First-principles data

Cs₂Ac₂ZrSe₆ in #12, Cr-for-Zr substitution (Cr_Zr), optimal growth conditions for forming the defect by r2SCAN+rVV10 with HSE06 band edges -> formation energy for E_F in the middle of the band gap 1.11 eV